Calculated properties

crystal  space group  method  result  measured
NiFe2(PO4)2  P21, No. 4  r2SCAN+U  band gap pressure coefficient 8.6 meV/GPa; calculated volumetric deformation potential of the energy gap -0.85 eV; calculated direct band gap deformation potential ∂E_g,dir/∂ln V -0.80 eV; d ln M/d ln V 0.05; modulus of hydrostatic compression 98.1 GPa  -
C6H6BBrO2  P-1  r2SCAN+rVV10  band gap pressure coefficient -116 meV/GPa; calculated volumetric deformation potential of the energy gap 1.32 eV; calculated direct band gap deformation potential ∂E_g,dir/∂ln V 1.65 eV; modulus of hydrostatic compression 11.4 GPa  -
MnGaF5  Immm, No. 71  r2SCAN+U  band gap pressure coefficient -6.8 meV/GPa; calculated volumetric deformation potential of the energy gap 0.66 eV; calculated direct band gap deformation potential ∂E_g,dir/∂ln V 0.66 eV; d ln M/d ln V 0.04; modulus of hydrostatic compression 97.7 GPa  -
C9H16O5S  P21  r2SCAN+rVV10  band gap pressure coefficient 73.4 meV/GPa; calculated volumetric deformation potential of the energy gap -1.07 eV; calculated direct band gap deformation potential ∂E_g,dir/∂ln V -1.15 eV; modulus of hydrostatic compression 14.6 GPa  -
SiP  R-3m  r2SCAN+rVV10  band gap pressure coefficient -267 meV/GPa; calculated volumetric deformation potential of the energy gap 8.00 eV; calculated direct band gap deformation potential ∂E_g,dir/∂ln V 2.21 eV; modulus of hydrostatic compression 29.9 GPa  -
ordered Li2Se0.5S0.5  P4/mmm, No. 123  DFT (r2SCAN)  band gap pressure coefficient -24.2 meV/GPa; calculated volumetric deformation potential of the energy gap 0.93 eV; calculated direct band gap deformation potential ∂E_g,dir/∂ln V 0.58 eV; modulus of hydrostatic compression 38.6 GPa  -
Ag2S2O7  P-1, No. 2  DFT (r2SCAN)  band gap pressure coefficient 27.6 meV/GPa; calculated volumetric deformation potential of the energy gap -1.06 eV; calculated direct band gap deformation potential ∂E_g,dir/∂ln V -0.14 eV; modulus of hydrostatic compression 38.3 GPa  -
α-BiI  C2/m, No. 12  r2SCAN+rVV10  band gap pressure coefficient -137 meV/GPa; calculated volumetric deformation potential of the energy gap 1.96 eV; calculated direct band gap deformation potential ∂E_g,dir/∂ln V 2.06 eV; modulus of hydrostatic compression 14.4 GPa  -
BaCuScS3  Cmcm  DFT (r2SCAN)  band gap pressure coefficient -12.5 meV/GPa; calculated volumetric deformation potential of the energy gap 0.81 eV; calculated direct band gap deformation potential ∂E_g,dir/∂ln V 0.08 eV; modulus of hydrostatic compression 64.7 GPa  -
C5H10N2O2  P21/c, No. 14  r2SCAN+rVV10  band gap pressure coefficient -55.4 meV/GPa; calculated volumetric deformation potential of the energy gap 0.82 eV; calculated direct band gap deformation potential ∂E_g,dir/∂ln V 0.75 eV; modulus of hydrostatic compression 14.7 GPa  -
Sr2LaMoO6  C2/m, No. 12  r2SCAN+U  band gap pressure coefficient -9.8 meV/GPa; calculated volumetric deformation potential of the energy gap 1.26 eV; calculated direct band gap deformation potential ∂E_g,dir/∂ln V 1.10 eV; d ln M/d ln V 0.35; modulus of hydrostatic compression 128 GPa  -
antifluorite K2ReCl6  -  r2SCAN+rVV10  band gap pressure coefficient -92.5 meV/GPa; calculated volumetric deformation potential of the energy gap 1.89 eV; calculated direct band gap deformation potential ∂E_g,dir/∂ln V 1.37 eV; d ln M/d ln V 0.09; modulus of hydrostatic compression 20.5 GPa  bulk modulus = 16.1 GPa
Ca2InAlSe5  Cmc21, No. 36  r2SCAN+rVV10  band gap pressure coefficient 19.4 meV/GPa; calculated volumetric deformation potential of the energy gap -0.87 eV; calculated direct band gap deformation potential ∂E_g,dir/∂ln V -2.23 eV; modulus of hydrostatic compression 45.2 GPa  -
ordered Cs0.5Li0.5Cl  P4/nmm, No. 129  r2SCAN+rVV10  band gap pressure coefficient 194 meV/GPa; calculated volumetric deformation potential of the energy gap -4.24 eV; calculated direct band gap deformation potential ∂E_g,dir/∂ln V -4.11 eV; modulus of hydrostatic compression 21.9 GPa  -
BaYAuTe2Se  Cmcm, No. 63  r2SCAN+rVV10  band gap pressure coefficient -48.4 meV/GPa; calculated volumetric deformation potential of the energy gap 2.31 eV; calculated direct band gap deformation potential ∂E_g,dir/∂ln V 1.50 eV; modulus of hydrostatic compression 47.8 GPa  -
WSb3(PO4)6  R3, No. 146  r2SCAN+U  band gap pressure coefficient -35.9 meV/GPa; calculated volumetric deformation potential of the energy gap 1.99 eV; calculated direct band gap deformation potential ∂E_g,dir/∂ln V 7.11 eV; modulus of hydrostatic compression 55.4 GPa  -
BaCuSbSe3  P21/m, No. 11  r2SCAN+rVV10  band gap pressure coefficient 65.0 meV/GPa; calculated volumetric deformation potential of the energy gap -2.99 eV; calculated direct band gap deformation potential ∂E_g,dir/∂ln V -3.19 eV; modulus of hydrostatic compression 46.0 GPa  -
CrNbVO6  P42nm, No. 102  r2SCAN+U  band gap pressure coefficient -6.0 meV/GPa; calculated volumetric deformation potential of the energy gap 1.42 eV; calculated direct band gap deformation potential ∂E_g,dir/∂ln V 0.97 eV; d ln M/d ln V 0.32; modulus of hydrostatic compression 238 GPa  -
CsRhMo2O8  P-3m1, No. 164  DFT (r2SCAN)  band gap pressure coefficient 12.6 meV/GPa; calculated volumetric deformation potential of the energy gap -0.31 eV; calculated direct band gap deformation potential ∂E_g,dir/∂ln V -0.42 eV; modulus of hydrostatic compression 24.5 GPa  -
Ni2MnV3(PO4)6  P1, No. 1  r2SCAN+U  band gap pressure coefficient -11.8 meV/GPa; calculated volumetric deformation potential of the energy gap 1.71 eV; calculated direct band gap deformation potential ∂E_g,dir/∂ln V 1.71 eV; d ln M/d ln V 0.12; modulus of hydrostatic compression 145 GPa  -
C2H5N4O3PZn  P21/c, No. 14  r2SCAN+rVV10  band gap pressure coefficient -11.6 meV/GPa; calculated volumetric deformation potential of the energy gap 0.23 eV; calculated direct band gap deformation potential ∂E_g,dir/∂ln V 0.05 eV; modulus of hydrostatic compression 19.7 GPa  -
RbAuTe2  P4/mbm, No. 127  r2SCAN+rVV10  band gap pressure coefficient -83.3 meV/GPa; calculated volumetric deformation potential of the energy gap 1.62 eV; calculated direct band gap deformation potential ∂E_g,dir/∂ln V 0.64 eV; modulus of hydrostatic compression 19.5 GPa  -
RbMnP3O9  Pnma, No. 62  r2SCAN+U  band gap pressure coefficient -63.8 meV/GPa; calculated volumetric deformation potential of the energy gap 2.37 eV; calculated direct band gap deformation potential ∂E_g,dir/∂ln V 2.50 eV; d ln M/d ln V 0.00; modulus of hydrostatic compression 37.2 GPa  -
C14H11ClN2OS  P-1, No. 2  r2SCAN+rVV10  band gap pressure coefficient -92.5 meV/GPa; calculated volumetric deformation potential of the energy gap 1.05 eV; calculated direct band gap deformation potential ∂E_g,dir/∂ln V 1.33 eV; modulus of hydrostatic compression 11.3 GPa  -